r²SCAN+rVV10 predicts that monoclinic zinc molybdenum oxide has a depth of the self-trapped hole's level of 1.37 eV and a hole self-trapping energy of 0.36 eV.